DFT results

At the r2SCAN+rVV10 level, the single-layer InSe/IrTe2 interface shows a contact work function of 5.11 eV.